First-principles data

Within rVV10, orthorhombic B₄N₃Sb (Amm2, orthorhombic) is found to have a unit cell volume of 491.7 Å³ and a number of atoms in the cell of 32.
Within PBEsol, hexagonal Al₆Ga₂Ni (P6̄2m, hexagonal) is found to have a unit cell volume of 141.8 Å³ and a number of atoms in the cell of 9.
Within PBEsol, triclinic magnesium orthotitanate (P1̄, triclinic) is found to have a unit cell volume of 81.36 Å³, a number of formula units Z of 1 and a volume per atom of 11.62 Å³.
Within r²SCAN, hexagonal ZnCdSSe (P6₃mc, hexagonal) is found to have a unit cell volume of 192.4 Å³ and a number of formula units Z of 2.
GaAsO4 (I-4) was studied in BLYP, where its unit cell volume (12 atoms) equals 206.7 Å³ and its volume per atom equals 17.23 Å³.
Within r2SCAN+rVV10, monoclinic AuCs₂H₂ (P2₁/m, monoclinic) is found to have a unit cell volume (20 atoms) of 615.8 Å³.
Within PBE, orthorhombic Al₃NiMo₁₂ (Pmmm, orthorhombic) is found to have a unit cell volume (16 atoms) of 242.1 Å³.
Within PBEsol, orthorhombic PtIrRu₄W₂ (Amm2, orthorhombic) is found to have a unit cell volume of 225.0 Å³ and a number of atoms in the cell of 16.
Within PET-MAD-S 1.6 (machine-learned potential), monoclinic W₂GeSiO₈ (C2/m, monoclinic) is found to have a unit cell volume of 233.8 Å³ and a number of formula units Z of 2.
WAu4 (I4/m) was studied in r²SCAN, where its unit cell volume equals 169.9 Å³ and its number of atoms in the cell equals 10.
cubic InAuPdTi (F4̄3m, cubic) was studied in BEEF-vdW, where its unit cell volume equals 287.1 Å³, its number of formula units Z equals 4 and its volume per atom equals 17.94 Å³.
trigonal In₃ZnHo₂ (P3m1, trigonal) was studied in r²SCAN, where its unit cell volume equals 141.1 Å³ and its number of formula units Z equals 1.
Within PET-OMAD-S (machine-learned potential), orthorhombic MgCaN₁₂ (F222, orthorhombic) is found to have a unit cell volume of 666.5 Å³ and a number of formula units Z of 4.
Within rev-vdW-DF2, orthorhombic GaPt₂Mg (Fmmm, orthorhombic) is found to have a unit cell volume (16 atoms) of 241.5 Å³ and a volume per atom of 15.09 Å³.
Within r²SCAN, trigonal Cu₄NiGe (P3̄m1, trigonal) is found to have a unit cell volume (12 atoms) of 141.0 Å³.
C4H4Br2HgN2 (C2/c) was studied in MACE-MPA-0+D3(BJ) (machine-learned potential) (remark: doubtful: it relaxed to a cell whose proportions differ from the given one's by over 8%), where its unit cell volume (Z = 4) equals 810.9 Å³.
Within PBEsol, cubic AuPtY₂ (Fm3̄m, cubic) is found to have a unit cell volume (16 atoms) of 342.9 Å³.
Within PBE, cubic PbK₃ (Pm3̄m, cubic) is found to have a unit cell volume of 189.3 Å³, a number of formula units Z of 1 and a volume per atom of 47.33 Å³.
CaSi2B2O8 (Pnma) was studied in BLYP, where its unit cell volume equals 575.1 Å³, its number of atoms in the cell equals 52 and its volume per atom equals 11.06 Å³.
Within r²SCAN, monoclinic K₂TeBr₄I₂ (C2/m, monoclinic) is found to have a unit cell volume of 684.9 Å³ and a number of atoms in the cell of 18.
As2Se3 (R-3m) was studied in PBE+D3, where its unit cell volume (hexagonal axes, 15 atoms) equals 348.9 Å³.
Within AM05, trigonal NbTa₃N₂ (P3m1, trigonal) is found to have a unit cell volume of 79.32 Å³, a number of formula units Z of 1 and a volume per atom of 13.22 Å³.
Within PBEsol, orthorhombic PbCo₃Ir₃Mn₃Si₂ (Imm2, orthorhombic) is found to have a unit cell volume of 309.2 Å³ and a number of atoms in the cell of 24.
trigonal Zn₃Pb₃TeS₂Se₃ (P31m, trigonal) was studied in PET-OMat-S (machine-learned potential), where its unit cell volume equals 363.5 Å³ and its number of atoms in the cell equals 12.